Calculated properties

r2SCAN meta-GGA gives a dilute Al solute in In₄PdSr (space group Cmcm, #63) (remark: it replaces In) a solution energy E_sol at solute saturation of 0.64 eV and a solute misfit volume of -7.0 Å³ per solute atom.

r2SCAN meta-GGA gives a dilute Cu solute in tetrapalladium sulfide (Pd₄S) (space group P4̄2₁c, #114) (remark: it replaces Pd) a solution energy E_sol at solute saturation of 0.34 eV and a solute misfit volume of -2.4 Å³ per solute atom.